## C$_{4}$H$_{6}$N$_{2}$O$_{4}$S (P$\bar{1}$, #2)
r²SCAN+rVV10 shifted to the HSE06 gap results
refractive index in the long-wavelength limit: 1.71
high-frequency dielectric constant: 2.92
589 nm refractive index: 1.74
double refraction at long wavelengths: 0.266
birefringence Δn at 589 nm: 0.296
V$_{d}$: 29

## Ag$_{2}$HgIBr$_{3}$ (Cm, #8)
r²SCAN+rVV10 shifted to the HSE06 gap results
refractive index in the long-wavelength limit: 2.32
high-frequency dielectric constant: 5.36
589 nm refractive index: 2.52
double refraction at long wavelengths: 0.288
birefringence Δn at 589 nm: 0.424
lowest photon energy with direct absorption coefficient α$_{dir}$ ≥ 1 μm⁻¹: 2.40 eV

## Ba3Hf2S7 (Cmmm)
r²SCAN+rVV10 shifted to the HSE06 gap results
refractive index in the long-wavelength limit: 2.62
high-frequency dielectric constant: 6.86
589 nm refractive index: 2.94
double refraction at long wavelengths: 0.069
birefringence Δn at 589 nm: 0.093
lowest photon energy with direct absorption coefficient α$_{dir}$ ≥ 1 μm⁻¹: 2.30 eV

## Sr2TmNbO6 (Imm2)
r²SCAN shifted to the HSE06 gap results
refractive index in the long-wavelength limit: 1.99
high-frequency dielectric constant: 3.98
589 nm refractive index: 2.04
double refraction at long wavelengths: 0.004
birefringence Δn at 589 nm: 0.005
V$_{d}$: 32

## CaAg(SeO4)2 (C2/m)
r²SCAN shifted to the HSE06 gap results
refractive index in the long-wavelength limit: 1.87
high-frequency dielectric constant: 3.52
589 nm refractive index: 2.14
double refraction at long wavelengths: 0.139
birefringence Δn at 589 nm: 0.344
lowest photon energy with direct absorption coefficient α$_{dir}$ ≥ 1 μm⁻¹: 2.15 eV

## Ag$_{3}$Ru(NH$_{3}$)$_{6}$(CN)$_{6}$·2H$_{2}$O (P$\bar{1}$, #2)
r²SCAN+rVV10 shifted to the HSE06 gap results
refractive index in the long-wavelength limit: 1.72
high-frequency dielectric constant: 2.96
589 nm refractive index: 1.75
double refraction at long wavelengths: 0.091
birefringence Δn at 589 nm: 0.083
lowest photon energy with direct absorption coefficient α$_{dir}$ ≥ 1 μm⁻¹: 4.69 eV

## PbHCl$_{3}$ (P$\bar{1}$, #2)
r²SCAN shifted to the HSE06 gap with spin–orbit coupling results
refractive index in the long-wavelength limit: 1.93
high-frequency dielectric constant: 3.73
589 nm refractive index: 2.00
double refraction at long wavelengths: 0.139
birefringence Δn at 589 nm: 0.155
V$_{d}$: 19

## KCuInCl$_{6}$ (C2, #5)
r²SCAN+rVV10 shifted to the HSE06 gap results
refractive index in the long-wavelength limit: 1.72
high-frequency dielectric constant: 2.96
589 nm refractive index: 1.76
double refraction at long wavelengths: 0.106
birefringence Δn at 589 nm: 0.128
V$_{d}$: 25

## Rb$_{2}$SnTe$_{2}$Se (P$\bar{1}$, #2)
r²SCAN+rVV10 shifted to the HSE06 gap results
refractive index in the long-wavelength limit: 2.22
high-frequency dielectric constant: 4.94
589 nm refractive index: 2.45
double refraction at long wavelengths: 0.272
birefringence Δn at 589 nm: 0.393
lowest photon energy with direct absorption coefficient α$_{dir}$ ≥ 1 μm⁻¹: 2.45 eV

## CaSn2Te3 (P-3m1)
r²SCAN+rVV10 shifted to the HSE06 gap results
refractive index in the long-wavelength limit: 4.07
high-frequency dielectric constant: 16.5
589 nm refractive index: 5.78
double refraction at long wavelengths: 0.227
birefringence Δn at 589 nm: 0.342
lowest photon energy with direct absorption coefficient α$_{dir}$ ≥ 1 μm⁻¹: 1.14 eV

## KLiPbO$_{2}$ (C2/m, #12)
r²SCAN+rVV10 shifted to the HSE06 gap results
refractive index in the long-wavelength limit: 2.00
high-frequency dielectric constant: 3.98
589 nm refractive index: 2.09
double refraction at long wavelengths: 0.128
birefringence Δn at 589 nm: 0.157
V$_{d}$: 14

## silver hexathiohypodiphosphate (P2$_{1}$/c, #14)
r²SCAN shifted to the HSE06 gap results
refractive index in the long-wavelength limit: 2.48
high-frequency dielectric constant: 6.13
589 nm refractive index: 2.62
double refraction at long wavelengths: 0.074
birefringence Δn at 589 nm: 0.090
V$_{d}$: 13

## Cs$_{3}$HoSc$_{2}$Te$_{6}$ (C2/m, #12)
r²SCAN+rVV10 shifted to the HSE06 gap results
refractive index in the long-wavelength limit: 2.57
high-frequency dielectric constant: 6.62
589 nm refractive index: 3.00
double refraction at long wavelengths: 0.153
birefringence Δn at 589 nm: 0.376
lowest photon energy with direct absorption coefficient α$_{dir}$ ≥ 1 μm⁻¹: 2.36 eV

## Nb$_{4}$H$_{3}$S$_{8}$ (P$\bar{6}$m2, #187)
r²SCAN+rVV10 shifted to the HSE06 gap results
refractive index in the long-wavelength limit: 3.45
high-frequency dielectric constant: 11.9
589 nm refractive index: 3.27
double refraction at long wavelengths: 0.876
birefringence Δn at 589 nm: 0.610
lowest photon energy with direct absorption coefficient α$_{dir}$ ≥ 1 μm⁻¹: 0.74 eV

## Na$_{3}$Pm$_{2}$BiTe$_{6}$ (C2/m, #12)
r²SCAN+rVV10 shifted to the HSE06 gap results
refractive index in the long-wavelength limit: 2.88
high-frequency dielectric constant: 8.27
589 nm refractive index: 3.34
double refraction at long wavelengths: 0.195
birefringence Δn at 589 nm: 0.352
lowest photon energy with direct absorption coefficient α$_{dir}$ ≥ 1 μm⁻¹: 2.72 eV

## CuTaO3 (Pnma)
r²SCAN shifted to the HSE06 gap results
refractive index in the long-wavelength limit: 2.54
high-frequency dielectric constant: 6.45
589 nm refractive index: 2.93
double refraction at long wavelengths: 0.078
birefringence Δn at 589 nm: 0.202
lowest photon energy with direct absorption coefficient α$_{dir}$ ≥ 1 μm⁻¹: 2.22 eV

## Cs$_{5}$RbZnCoO$_{5}$ (Cm, #8)
r²SCAN+U+rVV10 shifted to the HSE06 gap results
refractive index in the long-wavelength limit: 1.87
high-frequency dielectric constant: 3.48
589 nm refractive index: 1.94
double refraction at long wavelengths: 0.050
birefringence Δn at 589 nm: 0.071
lowest photon energy with direct absorption coefficient α$_{dir}$ ≥ 1 μm⁻¹: 2.84 eV

## MnAl$_{2}$Se$_{2}$S$_{2}$ (C2, #5)
r²SCAN shifted to the HSE06 gap results
refractive index in the long-wavelength limit: 2.22
high-frequency dielectric constant: 4.93
589 nm refractive index: 2.31
double refraction at long wavelengths: 0.027
birefringence Δn at 589 nm: 0.033
V$_{d}$: 19

## caesium zinc phosphate (Pnma, #62)
r²SCAN shifted to the HSE06 gap results
refractive index in the long-wavelength limit: 1.60
high-frequency dielectric constant: 2.55
589 nm refractive index: 1.61
double refraction at long wavelengths: 0.008
birefringence Δn at 589 nm: 0.008
V$_{d}$: 69

## TlMnScSe$_{3}$ (Cmcm, #63)
r²SCAN+rVV10 shifted to the HSE06 gap results
refractive index in the long-wavelength limit: 2.83
high-frequency dielectric constant: 7.98
589 nm refractive index: 3.22
double refraction at long wavelengths: 0.124
birefringence Δn at 589 nm: 0.270
lowest photon energy with direct absorption coefficient α$_{dir}$ ≥ 1 μm⁻¹: 2.37 eV

## C9H6N3O7Tb (P-1)
r²SCAN+rVV10 shifted to the HSE06 gap results
refractive index in the long-wavelength limit: 1.81
high-frequency dielectric constant: 3.26
589 nm refractive index: 1.87
double refraction at long wavelengths: 0.334
birefringence Δn at 589 nm: 0.392
V$_{d}$: 16

## C$_{11}$H$_{12}$O$_{5}$S (P$\bar{1}$, #2)
r²SCAN+rVV10 shifted to the HSE06 gap results
refractive index in the long-wavelength limit: 1.72
high-frequency dielectric constant: 2.95
589 nm refractive index: 1.75
double refraction at long wavelengths: 0.259
birefringence Δn at 589 nm: 0.296
V$_{d}$: 27

## Ba$_{2}$ScGaTe$_{5}$ (Cmc2$_{1}$, #36)
r²SCAN+rVV10 shifted to the HSE06 gap results
refractive index in the long-wavelength limit: 2.83
high-frequency dielectric constant: 7.98
589 nm refractive index: 3.18
double refraction at long wavelengths: 0.145
birefringence Δn at 589 nm: 0.290
lowest photon energy with direct absorption coefficient α$_{dir}$ ≥ 1 μm⁻¹: 1.30 eV

## CsRbPuBr$_{6}$ (P$\bar{3}$1c, #163)
r²SCAN+rVV10 shifted to the HSE06 gap results
refractive index in the long-wavelength limit: 1.74
high-frequency dielectric constant: 3.02
589 nm refractive index: 1.82
double refraction at long wavelengths: 0.042
birefringence Δn at 589 nm: 0.068
lowest photon energy with direct absorption coefficient α$_{dir}$ ≥ 1 μm⁻¹: 2.51 eV

## Ca$_{3}$PbTe$_{4}$ (Pmmm, #47)
r²SCAN+rVV10 shifted to the HSE06 gap results
refractive index in the long-wavelength limit: 2.86
high-frequency dielectric constant: 8.20
589 nm refractive index: 3.60
double refraction at long wavelengths: 0.262
birefringence Δn at 589 nm: 1.325
lowest photon energy with direct absorption coefficient α$_{dir}$ ≥ 1 μm⁻¹: 2.14 eV

## Nb$_{2}$Co$_{2}$InBi (I$\bar{4}$2d, #122)
r²SCAN shifted to the HSE06 gap results
refractive index in the long-wavelength limit: 4.79
high-frequency dielectric constant: 23.0
589 nm refractive index: 7.97
double refraction at long wavelengths: 0.019
birefringence Δn at 589 nm: 0.193
lowest photon energy with direct absorption coefficient α$_{dir}$ ≥ 1 μm⁻¹: 1.35 eV

## C$_{18}$H$_{18}$ClNOS (P$\bar{1}$, #2)
r²SCAN+rVV10 shifted to the HSE06 gap results
refractive index in the long-wavelength limit: 1.84
high-frequency dielectric constant: 3.37
589 nm refractive index: 1.91
double refraction at long wavelengths: 0.267
birefringence Δn at 589 nm: 0.344
V$_{d}$: 14

## Zn$_{2}$NI (Pnma, #62)
r²SCAN shifted to the HSE06 gap results
refractive index in the long-wavelength limit: 2.37
high-frequency dielectric constant: 5.61
589 nm refractive index: 2.49
double refraction at long wavelengths: 0.062
birefringence Δn at 589 nm: 0.065
V$_{d}$: 15

## ordered ZnSn$_{0.5}$Ge$_{0.5}$N$_{2}$ (I$\bar{4}$, #82)
r²SCAN shifted to the HSE06 gap results
refractive index in the long-wavelength limit: 2.39
high-frequency dielectric constant: 5.71
589 nm refractive index: 2.69
double refraction at long wavelengths: 0.005
birefringence Δn at 589 nm: 0.011
lowest photon energy with direct absorption coefficient α$_{dir}$ ≥ 1 μm⁻¹: 2.04 eV

## Zr$_{2}$Ir$_{2}$BiAs (Pm, #6)
r²SCAN shifted to the HSE06 gap results
refractive index in the long-wavelength limit: 4.04
high-frequency dielectric constant: 16.3
589 nm refractive index: 4.67
double refraction at long wavelengths: 0.016
birefringence Δn at 589 nm: 0.047
lowest photon energy with direct absorption coefficient α$_{dir}$ ≥ 1 μm⁻¹: 0.92 eV

## YZnAsO (P4/nmm)
r²SCAN shifted to the HSE06 gap results
refractive index in the long-wavelength limit: 3.02
high-frequency dielectric constant: 9.12
589 nm refractive index: 3.40
double refraction at long wavelengths: 0.181
birefringence Δn at 589 nm: 0.348
lowest photon energy with direct absorption coefficient α$_{dir}$ ≥ 1 μm⁻¹: 2.50 eV

## Co$_{5}$FeO$_{12}$ (C2/m, #12)
r²SCAN+U+rVV10 shifted to the HSE06 gap results
refractive index in the long-wavelength limit: 2.91
high-frequency dielectric constant: 8.48
589 nm refractive index: 3.50
double refraction at long wavelengths: 0.749
birefringence Δn at 589 nm: 1.137
lowest photon energy with direct absorption coefficient α$_{dir}$ ≥ 1 μm⁻¹: 2.21 eV